[DFT-PBEsol] CaZn2PAs (space group P3m1): cell volume V (5 atoms) = 97.31 Å³
[TM] trigonal KNa2At3 (space group No. 164): cell volume V = 231.6 Å³, number of formula units Z = 1, volume per atom = 38.61 Å³
[MACE-MPA-0 (machine-learned potential)] triclinic Al2GaIn3AsSb5 (space group No. 1): cell volume V (Z = 1) = 378.9 Å³
[DFT-PBEsol] CsCl-type CuY: cell volume V (Z = 1) = 40.14 Å³
[revPBE] orthorhombic Ba4B11O20F (space group No. 36): cell volume V = 1876 Å³, number of formula units Z = 4
[DFT-PBEsol] rhombohedral LaY6SbO12 (space group No. 148): cell volume V (hexagonal axes, 60 atoms) = 914.4 Å³
[DFT-PBEsol] hexagonal CuCo (space group No. 187): cell volume V (2 atoms) = 21.80 Å³
[r2SCAN+rVV10] monoclinic GaNaGe2Se6 (space group No. 9): cell volume V (40 atoms) = 1084 Å³
[DFT (LDA)] rhombohedral YCsO2 (space group No. 166): cell volume V (hexagonal axes, 12 atoms) = 208.4 Å³
[PET-OMat-S+D3(BJ) (machine-learned potential)] trigonal ordered In0.75Ga0.25Te (space group No. 156): cell volume V (8 atoms) = 269.7 Å³
[SCAN] AlInN2 (space group P-4m2): cell volume V (4 atoms) = 50.90 Å³, volume per atom = 12.73 Å³
[r2SCAN+U] monoclinic AlFe3K4O8 (space group No. 9): cell volume V = 958.7 Å³, number of formula units Z = 4, volume per atom = 14.98 Å³